| Formula | Space group | Case | Functional | Result |
|---|---|---|---|---|
| CdSnAs2 | Ama2 | +1.5% biaxial strain in the (001) plane, other dimensions held | r2SCAN | density of states within about 0.4 eV of the Fermi level 0.115 states/eV per atom; energy relative to the unstrained cell 4.170 meV/atom; mean in-plane stress, positive in tension 1.644 GPa |
| Zn$_4$InGaMg$_2$ | P$\bar{1}$ | - | HSE06 | density of states within about 0.4 eV of the Fermi level 0.293 states/eV per atom; energy of mixing from Zn2GaMg and Zn2InMg in the C2/m structure 5.957 meV/atom |